Calculated properties

formula  symmetry  system  method  remark  result
Y2HfIr3  P4/mmm  (001) surface, ending in half a plane of Y over Ir  r2SCAN  -  E$_{vac}$ − E$_F$ 2.25 eV
BiAsTe  Pnma  -  vdW-DF2  -  Debye temperature Θ$_D$ from the average sound velocity 128.1 K
AuCrS4  P2/m  -  r2SCAN  -  mean atomic volume 19.5 Å³/atom
Zr4Al  I4/m  -  HSE06  -  mean atomic volume 21.7 Å³/atom
orthorhombic Ge$_3$Ru$_2$Tb$_3$  Cmcm  -  r2SCAN  -  worst-axis ρ$_{0λ}$ 45.7 ×10⁻¹⁶ Ω m²
orthorhombic Ba$_3$Si$_3$Zn  Imm2  -  r2SCAN  -  C11 90.6 GPa; C12 14.8 GPa; C13 16.0 GPa; C22 77.5 GPa; C23 24.7 GPa; C33 64.6 GPa
CuPtGaO4  Imma  holes  r2SCAN + spin-orbit coupling  The undoped crystal's own electrons and holes change the coefficient by 10 μV/K or more up to 10¹⁹ per cm³ at 600 K and up to 10²⁰ at 900 K, and the second set's often at heavier doping and lower temperature too. Those values, of which some even have their sign reversed, hang on the gap, and on giving electrons and holes the same relaxation time. r2SCAN usually makes a gap too narrow. HSE06 gives these bands a gap of 1.43 eV; The holes are so heavy that they may hop rather than move in bands, which the calculation assumes  largest ratio of power factor to scattering time at room temperature 13 ×10¹⁰ W/(m K² s); largest ratio of power factor to scattering time at 600 K 21 ×10¹⁰ W/(m K² s); largest ratio of power factor to scattering time at 900 K 19 ×10¹⁰ W/(m K² s)
tetragonal BiNi$_2$Y$_5$  I4/mcm  -  r2SCAN  -  absolute value of eQV_zz/h at the bismuth nucleus 14.1 MHz; position of the highest-frequency peak in the bismuth NQR spectrum 2.34 MHz
tetragonal AlF$_4$Rb  P4/mbm  -  r2SCAN  -  electron effective mass in the ab plane 0.51 mₑ; electron mass parallel to the c-axis 0.50 mₑ
monoclinic AsCaSe$_3$  P2$_1$/c  -  r2SCAN+rVV10  -  V$_{zz}$ at the Ca nucleus -1.46 ×10²¹ V/m²; calcium electric field gradient (EFG) asymmetry parameter 0.86; absolute value of eQV_zz/h at the calcium nucleus 1.44 MHz; position of the highest-frequency peak in the calcium NQR spectrum 0.283 MHz; V$_{zz}$ at the As nucleus -0.65 ×10²¹ V/m²; arsenic electric field gradient (EFG) asymmetry parameter 0.99
Mg2Cd3S5  I-4m2  -  PBEsol  -  calculated smallest direct gap 1.768 eV
hexagonal CGe$_3$Mo$_5$  P6$_3$/mcm  -  r2SCAN  -  formation enthalpy -0.07 eV atom⁻¹
orthorhombic BaIn$_6$Mg$_6$  Immm  -  r2SCAN  -  shear modulus of elasticity 26.3 GPa; elastic modulus (E) 65.1 GPa; Poisson's ratio σ 0.24; D$_{calc}$ 4.95 g/cm³; bulk modulus −V(∂P/∂V) 41.0 GPa; universal elastic anisotropy index 0.22
tetragonal Fe$_5$Mn$_3$  I4/mmm  -  PBEsol+SOC  -  N(E) within ~0.2 eV of E$_F$ 1.193 states/eV per atom; maximum local spin moment 2.085 μB; largest single-atom μ$_{orb}$ (magnitude) 0.047 μB
monoclinic F$_2$FeO$_4$PSr  P2$_1$/c  -  HSE06  -  calculated direct band gap 3.62 eV
monoclinic Mo$_3$Nb$_2$W$_2$  C2/m  -  r2SCAN  -  imaginary part of the interband dielectric function at 0.5 eV 60; imaginary part of the interband dielectric function at 0.75 eV 36; imaginary part of the interband dielectric function at 1 eV 36; imaginary part of the interband dielectric function at 1.25 eV 34; imaginary part of the interband dielectric function at 1.5 eV 30; imaginary part of the interband dielectric function at 2 eV 25
cubic CuSnZn  F$\bar{4}$3m  -  r2SCAN  -  450 nm reflectance 78 %; 550 nm reflectance 59 %; 633 nm reflectance 46 %; 650 nm reflectance 49 %
orthorhombic O$_3$PdSr  Cmcm  calculated at 600 K  r2SCAN  -  phonon frequency at which cumulative κ$_{lat}$ reaches 50% of the total 105 cm⁻¹; phonon frequency at which cumulative κ$_{lat}$ reaches 90% of the total 269 cm⁻¹
LaFe2Ga2C  P4/mmm  -  r2SCAN  -  bulk modulus B$_0$ 117 GPa
Ag2BiV3S6  P-62m  -  r2SCAN  metallic, and in good metals electrons carry most of the heat  B/G ratio 1.81; speed of sound (longitudinal) 4.44 km/s; transverse wave speed c$_T$ 2.50 km/s; Debye-averaged speed of sound 2.78 km/s; characteristic Debye temperature Θ 315 K; theoretical minimum κ$_L$ 0.76 W/mK
orthorhombic Co$_2$TaTe$_2$  Pnma  -  r2SCAN+rVV10  -  energy barrier for interlayer sliding 1.73 meV Å⁻²; interlayer slip barrier (harder-to-shear interface if there are two) 1.73 meV Å⁻²
monoclinic S$_5$V$_2$  P2$_1$/m  (001) plane strained biaxially by +0.5%  rVV10  -  mean atomic volume 21.0 Å³/atom
monoclinic Al$_2$Ba$_2$LaSb$_4$  C2/m  -  r2SCAN+rVV10  -  ħω_p (intraband, unscreened) 2.37 eV; lowest principal unscreened plasma frequency 1.27 eV; position of the lowest plasmon resonance 11.48 eV; fraction of incident sunlight absorbed by an opaque specimen 63 %; T$_{lum}$ (film thickness 10 nm) 38 %; width of the photon-energy range with hyperbolic dispersion 0.13 eV
Zr2RuAl3  P63/mmc  -  r2SCAN  -  shear modulus of elasticity 92 GPa; elastic modulus (E) 228 GPa